DFT results

Within r2SCAN, Ba2Mg6Ga3 in P-62m, hexagonal is found to have an E_form of -0.22 eV/atom.
Within r2SCAN, Ta2S3 in P-62m, hexagonal is found to have an E_form of -0.90 eV/atom.
Within HSE06+D3, disodium metasilicate in Cmc21, orthorhombic is found to have an E_form of -2.52 eV/atom. Experiment gives it a formation enthalpy of -1518.8 kJ/mol (298 K).
Within r2SCAN, CaGdNi2Al4 in Amm2, orthorhombic is found to have an E_form of -0.56 eV/atom.
MoSe2Cl12 in Fdd2 was studied in r2SCAN+U+rVV10, where its E_form equals -0.65 eV/atom.
Fr2PbF4 in I4/mmm, tetragonal was studied in r2SCAN, where its E_form equals -2.70 eV/atom.
Cu2SnO5 in P2, monoclinic was studied in r2SCAN+rVV10, where its E_form equals -1.04 eV/atom.
ordered Ta0.25Nb0.75NiGa in P-43m, cubic was studied in r2SCAN, where its E_form equals -0.43 eV/atom.
A15 vanadium-gallium was studied in RPBE, where its E_form equals -0.17 eV/atom.
rock-salt lanthanum mononitride in Fm-3m, cubic was studied in r2SCAN, where its E_form equals -1.52 eV/atom. Experimentally, it has a formation enthalpy of -72 kcal/mol (NaCl type).
Within WC, LaTi2Ir2 in I4/mmm, tetragonal is found to have an E_form of -0.76 eV/atom.
Within r2SCAN, Nb10Ge6N in P-31m is found to have an E_form of -0.65 eV/atom.
RhZn2Ge in P63/mmc, hexagonal was studied in r2SCAN, where its E_form equals -0.32 eV/atom.
Within r2SCAN+U, Mg6ZnFeO8 in P4/mmm is found to have an E_form of -2.66 eV/atom.
Sb3AlAs4 in P3m1 was studied in r2SCAN (remark: doubtful: it relaxed to a cell whose proportions differ from the given one's by over 8%), where its E_form equals -0.04 eV/atom.
lithium borocarbide in P63/mmc, hexagonal was studied in r2SCAN+rVV10, where its E_form equals -0.45 eV/atom.